{"compound": "rhombohedral Bi2 Ca1 O6 Pd1", "space_group": "R3", "method": "r2SCAN+SOC", "remark": "The undoped crystal's own electrons and holes change the coefficient by 10 μV/K or more up to 10¹⁸ per cm³ at 900 K, and the second set's often at heavier doping and lower temperature too. Those values hang on the gap, and on giving electrons and holes the same relaxation time. r2SCAN usually makes a gap too narrow. HSE06 gives these bands a gap of 2.23 eV", "undoped Seebeck coefficient (600 K) [μV/K]": -563, "undoped Seebeck coefficient (900 K) [μV/K]": -453}
{"compound": "In3Al2Sb2As3", "space_group": "Imm2", "system": "+3% biaxial strain in the (010) plane, other dimensions held", "method": "GGA-PBEsol", "energy relative to the unstrained cell [meV/atom]": 19.15, "mean in-plane stress, positive in tension [GPa]": 3.384}